CsK₂Ho(PO₄)₂ (P3̄m1, trigonal), substitutional Zr impurity at the Ho site (Zr_Ho), growth conditions giving the lowest defect formation energy / r²SCAN with HSE06 band edges / E_f(q = +1, EF = E_VBM): -3.75 eV / E_f(q = 0, EF = E_VBM): 1.35 eV / E_f(q = -1, EF = E_VBM): 7.63 eV / E_f(q = -2, EF = E_VBM): 14.75 eV
Nb₃Fe (Pm3̄n, cubic) / DFT-r2SCAN / atomic volume: 16.6 Å³/atom
Ga3AlSb4 (P-43m), at 600 K / r²SCAN+rVV10 / phonon thermal conductivity (κph): 16 W/mK / isotope-pure lattice thermal conductivity (LTC): 16 W/mK / κph with boundary scattering for 100 nm grains: 5.6 W/mK / phononic thermal diffusivity: 11 mm²/s / constant-volume heat capacity: 1.42 MJ/(m³ K) / anharmonic linewidth/frequency (heat-capacity-weighted, %): 1.2
SrPb₂I₆ (C2/m, monoclinic) / r²SCAN+rVV10 / average Bader volume of Sr: 20.3 Å³ / average Bader volume of Pb: 26.9 Å³ / average Bader volume of I: 52.1 Å³
As₂Se₃ (C2/m, monoclinic) / HSE06 + spin-orbit coupling / Seebeck coefficient at zero doping and T = 600 K: -525 μV K⁻¹ / Seebeck coefficient at zero doping and T = 900 K: -352 μV K⁻¹
C27H29NO6S (P1) / r²SCAN + spin-orbit coupling / r2SCAN band gap with spin-orbit coupling: 3.38 eV
Ag₂ZnI₃Br (Pmn2₁, orthorhombic) / r²SCAN+rVV10 / average Bader volume of Ag: 24.8 Å³ / average Bader volume of Zn: 15.1 Å³ / average Bader volume of I: 43.8 Å³ / average Bader volume of Br: 35.7 Å³
Ca₂PdCu₃Ge₄ (P4̄m2, tetragonal) / DFT-r2SCAN / imaginary part of the dielectric constant due to interband transitions at 0.5 eV: 64 / imaginary part of the dielectric constant due to interband transitions at 0.75 eV: 41 / imaginary part of the dielectric constant due to interband transitions at 1 eV: 26 / imaginary part of the dielectric constant due to interband transitions at 1.25 eV: 28 / imaginary part of the dielectric constant due to interband transitions at 1.5 eV: 19 / imaginary part of the dielectric constant due to interband transitions at 2 eV: 8.9
tetragonal TaO(PO₄), electron transport / r²SCAN + spin-orbit coupling / thermopower S with 1e+18 carriers/cm³ at 300 K: -650 μV K⁻¹ / thermopower S with 1e+19 carriers/cm³ at 300 K: -452 μV K⁻¹ / thermopower S with 1e+20 carriers/cm³ at 300 K: -265 μV K⁻¹ / thermopower S with 1e+21 carriers/cm³ at 300 K: -126 μV K⁻¹
BaPd₄CuSb₂ (R3̄m, rhombohedral) / DFT-r2SCAN / atomic volume: 20.7 Å³/atom
TiNb₂Rh₃ (P4/mmm, tetragonal) / DFT-r2SCAN / softest optical mode frequency at q = 0 (negative if unstable): 82.07 cm⁻¹
Ti₃TaC₄ (Pm3̄m, cubic) / DFT-r2SCAN / real dielectric function ε1(633 nm): 11 / dielectric loss factor ε″ at 633 nm wavelength: 12
PtMo₂Si₂ (C2/m, monoclinic) / PET-OMat-S (machine-learned potential) (remark: without LO-TO splitting) / maximum zone-center phonon frequency (no LO-TO splitting): 477 cm⁻¹
Sr₂BiScO₆ (R3̄, rhombohedral) / r²SCAN shifted to the HSE06 gap / direct absorption edge (α = 1 μm⁻¹): 4.10 eV / calculated energy difference ΔE (absorption onset minus band gap): 0.32 eV / direct absorption edge (α = 10 μm⁻¹): 4.44 eV / direct-transition absorption coefficient α(589 nm): 0.00 per μm / ideal PCE at 0.5 μm absorber thickness (direct transitions only): 0.0 %
Hf2FeRh (Fm-3m) / DFT-r2SCAN / net magnetic moment μ: 0.00 μ_B/atom
inverse perovskite Ti₃InN, (111)-plane biaxial strain: +1.2% / mBEEF / ΔE vs. the undeformed cell: 0.860 meV/atom / average in-plane normal stress (+ tensile, − compressive): 0.799 GPa